| Formula | Symmetry | Functional | Remark | Result |
|---|---|---|---|---|
| Ga4PAs2N | Amm2 | r2SCAN | - | unit cell volume 303.6 Å³; number of formula units Z 2 |
| Hg5 S2 Se3 | Imm2, orthorhombic | PET-MAD-S 1.6 (machine-learned potential) | - | unit cell volume 565.7 Å³; number of formula units Z 2; volume per atom 28.28 Å³ |
| As1 In2 Sb1 | Cm, monoclinic | PBE | - | unit cell volume (8 atoms) 264.4 Å³; volume per atom 33.05 Å³ |
| tetragonal LaC₂ | I4/mmm, tetragonal | r2SCAN | - | unit cell volume (Z = 2) 102.7 Å³ |
| As1 Cu3 S4 | Pmn2₁, orthorhombic | r2SCAN | - | unit cell volume (16 atoms) 289.4 Å³; volume per atom 18.09 Å³ |
| Cs2 Ge1 Se3 | C2/m, monoclinic | HSE06 | - | unit cell volume 955.7 Å³; number of formula units Z 4 |
| Ag2 F8 Sr1 Zr1 | I4/mmm, tetragonal | r2SCAN | - | unit cell volume 345.8 Å³; number of atoms in the cell 24 |
| Al7 Ni6 | R3̄m, rhombohedral | r2SCAN | - | unit cell volume (hexagonal axes) 484.4 Å³; number of formula units Z 3 |
| Pt2CdGa | P4/mmm | PBEsol | - | unit cell volume 62.49 Å³; number of atoms in the cell 4; volume per atom 15.62 Å³ |
| C₁₅H₁₄O₅S | P1̄, triclinic | r2SCAN+rVV10 | - | unit cell volume 669.2 Å³; number of atoms in the cell 70; volume per atom 9.560 Å³ |
| NiIn2AlO6 | R3 | PBEsol | - | unit cell volume (hexagonal axes) 310.2 Å³; number of atoms in the cell 30 |
| Ca2 Se3 Sn1 | P3̄m1, trigonal | PBEsol | doubtful: it relaxed to a cell whose proportions differ from the given one's by over 8% | unit cell volume 155.7 Å³; number of atoms in the cell 6 |
| Ag1 B1 Hg2 Se4 | I4̄, tetragonal | optB88-vdW | - | unit cell volume 401.9 Å³; number of formula units Z 2; volume per atom 25.12 Å³ |
| Ba1 K1 Pt4 | F4̄3m, cubic | r2SCAN | - | unit cell volume 487.4 Å³; number of atoms in the cell 24 |
| CuAu-ordered Ga₂AsP | P4̄m2, tetragonal | PBE+D3(BJ) | - | unit cell volume (4 atoms) 87.47 Å³ |
| In2 Ni1 S4 | C2/m, monoclinic | BEEF-vdW | - | unit cell volume (Z = 2) 334.9 Å³; volume per atom 23.92 Å³ |